Computed values

compound  symmetry  theory  cell volume V (8 atoms) [Å³]
BiRh$_2$Sn  Pmc2$_1$  DFT-r2SCAN  156.6